First-principles data

Q: What does r²SCAN give for RbPtPb in C2/m, monoclinic?
A: The energy above the convex hull is 26 meV per atom, the crystal binding energy relative to isolated atoms is 3.40 eV per atom, the total DOS at the Fermi energy is 0.28 per eV per atom, the Sommerfeld constant without mass enhancement is 2.01 mJ/(mol K²), the mass density is 8.37 g/cc and the formation energy with SOC is -0.302 eV per atom.

Task: estimate the r²SCAN result for BiAlAsO6 in P-31c, trigonal.
Answer: energy above the convex hull 74 meV per atom, crystal binding energy relative to isolated atoms 4.67 eV per atom, total DOS at the Fermi energy 0.22 per eV per atom, Sommerfeld constant without mass enhancement 4.59 mJ/(mol K²), mass density 6.81 g/cc and formation energy with SOC -1.741 eV per atom